Computed values

Ba₂MnUTe₅ (space group Cmc2₁) / r2SCAN+rVV10 / local magnetic moment on Mn: 4.27 Bohr magnetons / local magnetic moment on U: 2.29 Bohr magnetons